r2SCAN+U run on GaCrF6 (R-3) finished: electron mass m* in the basal (ab) plane = 2.8 m₀, electron m* (∥ c) = 1.8 m₀
r2SCAN run on AgCuIn2Sn2S8 (Imm2) finished: me*[010] = 0.17 m₀, electron m* (∥ c) = 0.23 m₀, a-axis electron effective mass = 0.27 m₀
r2SCAN run on AgIn2F7 (R-3m) finished: electron mass m* in the basal (ab) plane = 0.44 m₀, electron m* (∥ c) = 0.42 m₀
r2SCAN run on ZnO (Pnma) finished: me*[010] = 0.20 m₀, a-axis electron effective mass = 0.20 m₀, electron m* (∥ c) = 0.25 m₀ [lab value: ZnO (P63mc): electron mass 0.28 m_e (single crystal, in the basal plane, bare mass, magnetic field parallel to c, cyclotron resonance); ZnO (wurtzite, P63mc): electron mass 0.28 m_e (along c, 300 K)]
r2SCAN run on PaU2O8 (Pmma) finished: me*[010] = 20 m₀
r2SCAN run on Sr3CaBi2O9 (P-1) finished: electron effective mass in a direction tilted 2 degrees from the a axis = 0.57 m₀, me*[010] = 0.96 m₀, electron effective mass me* at 2° from the (001) normal = 1.2 m₀
r2SCAN run on Rb2RuTe3O12 (R-3m) finished: electron mass m* in the basal (ab) plane = 3.4 m₀, electron m* (∥ c) = 36 m₀
r2SCAN+rVV10 run on C16H15BrCl3NO2 (P-1) finished: electron effective mass in a direction tilted 4 degrees from the a axis = 5.3 m₀, conduction-band effective mass at 9° to the b direction = 28 m₀
r2SCAN+rVV10 run on NaInSnS4 (I-4) finished: electron mass m* in the basal (ab) plane = 0.33 m₀, electron m* (∥ c) = 0.36 m₀
r2SCAN+rVV10 run on C20H20N2O8Zn (P-1) finished: a-axis electron effective mass = 1.8 m₀, electron effective mass me* at 12° to [011] = 20 m₀
r2SCAN+rVV10 run on C15H10Cl2O2 (P-1) finished: electron effective mass me* at 17° to [110] = 2.2 m₀, electron effective mass in a direction tilted 21 degrees from the a axis = 3.9 m₀, electron effective mass me* at 19° from the (001) normal = 10 m₀
r2SCAN+rVV10 run on Na3LaS3 (R-3) finished: electron mass m* in the basal (ab) plane = 1.1 m₀, electron m* (∥ c) = 3.7 m₀
r2SCAN+rVV10 run on C12H9Br2NO2S (P-1) finished: electron effective mass m* along a direction tilted 12° from the reciprocal axis b* = 4.6 m₀, effective electron mass at 5° to the c direction = 16 m₀, mn* at 7° to the bc-plane normal = 35 m₀
r2SCAN+rVV10 run on Cs2Ce2S5 (Cmce) finished: me*[010] = 14 m₀, electron m* (∥ c) = 14 m₀
r2SCAN run on Cu2Pd3O8 (C2/m) finished: me*[010] = 1.5 m₀, electron effective mass me* at 22° to [101] = 2.6 m₀, electron effective mass me* at 11° to [10−1] = 27 m₀
r2SCAN run on EuAl2S4 (Cccm) finished: a-axis electron effective mass = 0.52 m₀, me*[010] = 0.53 m₀, electron m* (∥ c) = 1.5 m₀
r2SCAN run on LiCaP3O9 (P-1) finished: electron effective mass in a direction tilted 5 degrees from the a axis = 0.51 m₀, electron effective mass me* at 26° to [011] = 0.54 m₀, electron effective mass m* along a direction tilted 21° from the reciprocal axis b* = 0.63 m₀
r2SCAN+rVV10 run on NaScGe2Cl8 (P-1) finished: electron effective mass me* at 2° to [110] = 0.85 m₀, electron effective mass me* at 15° to [1−10] = 1.5 m₀, electron effective mass me* at 14° from the (001) normal = 9.4 m₀
r2SCAN run on Sr11Ge4N6 (P4/nbm) finished: electron mass m* in the basal (ab) plane = 2.1 m₀, electron m* (∥ c) = 3.6 m₀
r2SCAN+rVV10 run on C27H34N6RuSi3 (R3) finished: electron mass m* in the basal (ab) plane = 44 m₀
r2SCAN run on La2PH3 (P-3m1) finished: electron mass m* in the basal (ab) plane = 0.39 m₀, electron m* (∥ c) = 0.31 m₀
r2SCAN run on NaZnZr2F11 (C2/m) finished: electron m* (∥ c) = 1.9 m₀
r2SCAN+rVV10 run on W3Se2S4 (P3m1) finished: electron mass m* in the basal (ab) plane = 0.30 m₀
r2SCAN run on Cs2NaCoH6 (P-3m1) finished: electron mass m* in the basal (ab) plane = 1.1 m₀, electron m* (∥ c) = 1.2 m₀
r2SCAN+rVV10 run on SrBi4S7 (Cm) finished: me*[010] = 0.18 m₀, electron effective mass in a direction tilted 7 degrees from the a axis = 0.33 m₀, electron effective mass me* at 7° from the (001) normal = 4.0 m₀
r2SCAN+rVV10 run on C16H12BrFO2S (P-1) finished: electron effective mass m* along a direction tilted 9° from the reciprocal axis b* = 2.7 m₀, electron effective mass in a direction tilted 3 degrees from the a axis = 13 m₀
r2SCAN run on Rb3CuGe4 (Pmmn) finished: electron m* (∥ c) = 0.30 m₀, a-axis electron effective mass = 0.82 m₀, me*[010] = 0.86 m₀
r2SCAN+U run on V3O3(PO4) (R3m) finished: electron mass m* in the basal (ab) plane = 4.0 m₀, electron m* (∥ c) = 5.0 m₀
r2SCAN+rVV10 run on LiZnPSe4 (I-4) finished: electron mass m* in the basal (ab) plane = 1.1 m₀, electron m* (∥ c) = 0.80 m₀
r2SCAN run on SrCa2PN (P4/mmm) finished: electron mass m* in the basal (ab) plane = 0.74 m₀, electron m* (∥ c) = 0.13 m₀
r2SCAN run on K2PbHgO4 (P2/m) finished: me*[010] = 0.33 m₀, a-axis electron effective mass = 0.36 m₀, electron effective mass perpendicular to the ab plane = 0.44 m₀
r2SCAN run on NaSbP2S6 (P21/c) finished: electron m* (∥ c) = 0.57 m₀, me*[010] = 2.0 m₀, me* (⊥ bc) = 5.1 m₀